{"formula": "Al4AuPd", "sg": "P4/mmm, #123", "xc": "r²SCAN", "distance to the convex hull [meV per atom]": 12, "atomization energy per atom [eV per atom]": 4.21, "total density of states (TDOS) at EF [per eV per atom]": 0.35, "bare electronic specific heat coefficient γ [mJ/(mol K²)]": 4.92, "mass density [g/cc]": 6.45, "formation energy per atom including spin-orbit coupling [eV per atom]": -0.587}
{"formula": "Co9YGe4", "sg": "I4/mcm, #140", "xc": "r²SCAN", "distance to the convex hull [meV per atom]": 53, "atomization energy per atom [eV per atom]": 4.62, "total density of states (TDOS) at EF [per eV per atom]": 0.59, "bare electronic specific heat coefficient γ [mJ/(mol K²)]": 19.6, "mass density [g/cc]": 8.33}
{"formula": "AlInBAs3", "sg": "Cm, #8", "xc": "r²SCAN", "lowest Γ-point phonon frequency excluding acoustic modes (imaginary reported as negative) [cm-1]": 72.01, "direction-averaged CLTE at room temperature [ppm/°C]": 5.505, "mode-averaged Grüneisen parameter at room temperature": 0.778, "Cp at room temperature [J/(mol K)]": 129.84, "standard entropy at 298.15 K [J/(mol K)]": 165.54}
{"formula": "Ba2PtCmO6", "sg": "Fm-3m", "xc": "r²SCAN", "distance to the convex hull [meV per atom]": 0.0, "atomization energy per atom [eV per atom]": 5.47, "total density of states (TDOS) at EF [per eV per atom]": 0.98, "bare electronic specific heat coefficient γ [×10⁻⁴ k_B/K per atom]": 2.77, "mass density [g/cc]": 8.97, "M_tot [μB per formula unit]": 6}
{"formula": "WY3N5", "sg": "P21/m, #11", "xc": "PET-MAD, harmonic, at constant volume, on a structure that the potential relaxed and DFT didn't", "harmonic heat capacity at 298 K by a learned potential [J/(mol K)]": 172.8}
{"formula": "GaZn4", "sg": "R-3m, #166", "xc": "r²SCAN", "distance to the convex hull [meV per atom]": 58, "atomization energy per atom [eV per atom]": 1.69, "total density of states (TDOS) at EF [per eV per atom]": 0.29, "bare electronic specific heat coefficient γ [mJ/(mol K²)]": 3.35, "mass density [g/cc]": 7.31}
{"formula": "YZrNi4", "sg": "F-43m", "xc": "r²SCAN", "distance to the convex hull [meV per atom]": 76, "atomization energy per atom [eV per atom]": 5.08, "total density of states (TDOS) at EF [per eV per atom]": 0.74, "bare electronic specific heat coefficient γ [mJ/(mol K²)]": 10.50, "mass density [g/cc]": 7.98}
{"formula": "Ba3PdCu", "sg": "P21/m", "xc": "r²SCAN", "distance to the convex hull [meV per atom]": 61, "atomization energy per atom [eV per atom]": 3.05, "total density of states (TDOS) at EF [per eV per atom]": 0.62, "bare electronic specific heat coefficient γ [mJ/(mol K²)]": 7.30, "mass density [g/cc]": 5.30}